First-principles data

Within PBEsol+SOC, Sc2HfAl9 (P4/mmm, no. 123) is found to have a superconducting transition temperature for μ* = 0.10 of 0.00 K and a superconducting transition temperature for μ* = 0.16 of 0.00 K. Li2AgSn (F-43m, no. 216) was studied in PBEsol+SOC, where its superconducting transition temperature for μ* = 0.10 equals 0.17 K and its superconducting transition temperature for μ* = 0.16 equals 0.00 K. Sc3Zr3IrTe2 (P-62m, no. 189) was studied in PBEsol+SOC, where its superconducting transition temperature for μ* = 0.10 equals 1.1 K and its superconducting transition temperature for μ* = 0.16 equals 0.29 K. NiPtCuGa (Pmmm, no. 47) was studied in r2SCAN, where its superconducting transition temperature for μ* = 0.10 equals 0.00 K and its superconducting transition temperature for μ* = 0.16 equals 0.00 K.